{"formula": "Ho2Mo3Si4", "sg": "P21/c", "xc": "r2SCAN meta-GGA", "Si–Si nearest-neighbor distance [Å]": 2.50, "d_NN(Mo–Si) [Å]": 2.52, "d_NN(Ho–Si) [Å]": 2.79}
{"formula": "C3H14N2O11S2U", "sg": "P2/c, No. 13", "xc": "r²SCAN+rVV10", "d_NN(H–O) [Å]": 0.99, "d_NN(N–H) [Å]": 1.02, "d_NN(H–C) [Å]": 1.09, "d_NN(O–S) [Å]": 1.46, "d_NN(U–O) [Å]": 1.77}
{"formula": "titanium iron nitride Ti4FeN2", "sg": "Cmcm, No. 63", "xc": "r2SCAN meta-GGA", "d_NN(Ti–N) [Å]": 2.07, "d_NN(Ti–Fe) [Å]": 2.37}
{"formula": "Ca-Au-In compound CaAu5In2", "sg": "Immm, No. 71", "xc": "r2SCAN meta-GGA", "d_NN(Au–In) [Å]": 2.70, "d_NN(Ca–Au) [Å]": 3.14}
{"formula": "NiSnO3", "sg": "R3c", "xc": "r²SCAN+U", "d_NN(Sn–O) [Å]": 2.03, "d_NN(Ni–O) [Å]": 2.05}
{"formula": "ScCuCaTeS2", "sg": "Cmcm, No. 63", "xc": "r2SCAN meta-GGA", "d_NN(Cu–S) [Å]": 2.28, "d_NN(Cu–Te) [Å]": 2.57, "d_NN(Sc–S) [Å]": 2.62, "d_NN(Ca–S) [Å]": 2.90}
{"formula": "barium gallium molybdenum oxide Ba2GaMoO6", "sg": "I4/mmm, No. 139", "xc": "r²SCAN+U", "d_NN(Mo–O) [Å]": 1.91, "d_NN(Ga–O) [Å]": 2.00, "d_NN(Ba–O) [Å]": 2.83}
{"formula": "La-Y-Ga compound LaYGa4", "sg": "P6/mmm, No. 191", "xc": "r2SCAN meta-GGA", "Ga–Ga nearest-neighbor distance [Å]": 2.44, "d_NN(Y–Ga) [Å]": 3.19, "d_NN(La–Ga) [Å]": 3.33}
{"formula": "K2CeInCl8", "sg": "P2/m", "xc": "r²SCAN+U", "d_NN(In–Cl) [Å]": 2.43, "d_NN(Ce–Cl) [Å]": 2.70, "d_NN(K–Cl) [Å]": 3.02}
{"formula": "manganese rhodium arsenide MnRhAs2", "sg": "Pmc2_1, No. 26", "xc": "r2SCAN meta-GGA", "d_NN(Rh–As) [Å]": 2.45, "d_NN(Mn–As) [Å]": 2.49}
{"formula": "Rh-Zn compound RhZn7", "sg": "Fm-3m, No. 225", "xc": "r2SCAN meta-GGA", "d_NN(Rh–Zn) [Å]": 2.69, "Zn–Zn nearest-neighbor distance [Å]": 2.69}
{"formula": "barium indium aluminum silicide Ba3InAlSi2", "sg": "Imm2, No. 44", "xc": "r2SCAN meta-GGA", "d_NN(Al–Si) [Å]": 2.56, "d_NN(In–Si) [Å]": 2.68, "d_NN(Ba–Al) [Å]": 3.49, "d_NN(Ba–Si) [Å]": 3.51, "d_NN(Ba–In) [Å]": 3.57}
{"formula": "Sc-Mg-Pt compound Sc2MgPt9", "sg": "P4/mmm, No. 123", "xc": "r2SCAN meta-GGA", "d_NN(Mg–Pt) [Å]": 2.78, "Pt–Pt nearest-neighbor distance [Å]": 2.78, "d_NN(Sc–Pt) [Å]": 2.80}
{"formula": "Li6CrBr8", "sg": "I4/mmm", "xc": "r²SCAN+U", "d_NN(Cr–Br) [Å]": 2.58, "d_NN(Li–Br) [Å]": 2.72}
{"formula": "ordered YSb0.75As0.25", "sg": "Cmmm, No. 65", "xc": "r²SCAN+rVV10", "d_NN(Y–As) [Å]": 2.97, "d_NN(Y–Sb) [Å]": 3.05}
{"formula": "yttrium zinc germanide Y4Zn5Ge6", "sg": "Cmc2_1, No. 36", "xc": "r2SCAN meta-GGA", "d_NN(Zn–Ge) [Å]": 2.49, "Ge–Ge nearest-neighbor distance [Å]": 2.50, "d_NN(Y–Ge) [Å]": 2.89}
{"formula": "CaCo6As4", "sg": "P-6m2", "xc": "r2SCAN meta-GGA", "d_NN(Co–As) [Å]": 2.32, "d_NN(Ca–As) [Å]": 2.85}
{"formula": "CrFe2Rh", "sg": "Pmm2", "xc": "r2SCAN meta-GGA", "d_NN(Cr–Fe) [Å]": 2.56, "Fe–Fe nearest-neighbor distance [Å]": 2.57, "d_NN(Fe–Rh) [Å]": 2.59}
{"formula": "CuAu5In2", "sg": "Pbam", "xc": "r2SCAN meta-GGA", "d_NN(Cu–Au) [Å]": 2.69, "d_NN(Au–In) [Å]": 2.82}
{"formula": "C2H9FeNO7P2", "sg": "P-1, No. 2", "xc": "r²SCAN+U+rVV10", "d_NN(H–O) [Å]": 0.98, "d_NN(N–H) [Å]": 1.03, "d_NN(H–C) [Å]": 1.09, "d_NN(C–O) [Å]": 1.45, "d_NN(P–O) [Å]": 1.51, "d_NN(Fe–O) [Å]": 2.02}
{"formula": "sodium uranium molybdenum oxide Na6U2Mo4O21", "sg": "P-1, No. 2", "xc": "r2SCAN meta-GGA", "d_NN(Mo–O) [Å]": 1.72, "d_NN(U–O) [Å]": 1.84, "d_NN(Na–O) [Å]": 2.28}
{"formula": "Zr-Co-Cu compound Zr2Co3Cu", "sg": "P6_3/mmc, No. 194", "xc": "r2SCAN meta-GGA", "Co–Co nearest-neighbor distance [Å]": 2.39, "d_NN(Co–Cu) [Å]": 2.53, "d_NN(Zr–Co) [Å]": 2.86}
{"formula": "Sr-Au-Zn compound Sr8AuZn2", "sg": "P-1, No. 2", "xc": "r2SCAN meta-GGA", "d_NN(Sr–Au) [Å]": 3.06, "d_NN(Sr–Zn) [Å]": 3.23}
{"formula": "SrBiO5N", "sg": "Cm, No. 8", "xc": "r2SCAN meta-GGA", "d_NN(N–O) [Å]": 1.25, "d_NN(Bi–O) [Å]": 2.18, "d_NN(Sr–O) [Å]": 2.48}